DFT results

Formula	Space group	Functional	Result
ScZr₅Ru₄	P4/mmm, No. 123	r²SCAN	mean net atomic charge of Sc from Bader analysis 0.94 e; mean net atomic charge of Zr from Bader analysis 1.12 e; mean net atomic charge of Ru from Bader analysis -1.64 e
Sc₆Mg₂Co	Amm2, No. 38	r²SCAN	mean net atomic charge of Sc from Bader analysis 0.88 e; mean net atomic charge of Mg from Bader analysis -0.93 e; mean net atomic charge of Co from Bader analysis -2.93 e
Sr₃Pd₇Sb₂	P2/m, No. 10	r²SCAN	mean net atomic charge of Sr from Bader analysis 1.41 e; mean net atomic charge of Pd from Bader analysis -0.65 e; mean net atomic charge of Sb from Bader analysis 0.17 e
Ag2Al3	R-3m	r²SCAN	mean net atomic charge of Ag from Bader analysis -0.80 e; mean net atomic charge of Al from Bader analysis 0.54 e
MnPdZn₂	Fm3̄m, No. 225	r²SCAN	mean net atomic charge of Mn from Bader analysis 0.63 e; mean net atomic charge of Pd from Bader analysis -0.82 e; mean net atomic charge of Zn from Bader analysis 0.10 e
La3Cu2In	P4/mmm	r²SCAN	mean net atomic charge of La from Bader analysis 1.18 e; mean net atomic charge of Cu from Bader analysis -1.21 e; mean net atomic charge of In from Bader analysis -1.11 e
RbKNbBr₆	P3̄1c, No. 163	r2SCAN+rVV10	mean net atomic charge of Rb from Bader analysis 0.86 e; mean net atomic charge of K from Bader analysis 0.86 e; mean net atomic charge of Nb from Bader analysis 2.00 e; mean net atomic charge of Br from Bader analysis -0.62 e
Ca₂MgRh₄Sb₃	P4̄m2, No. 115	r²SCAN	mean net atomic charge of Ca from Bader analysis 1.44 e; mean net atomic charge of Mg from Bader analysis 1.54 e; mean net atomic charge of Rh from Bader analysis -1.03 e; mean net atomic charge of Sb from Bader analysis -0.10 e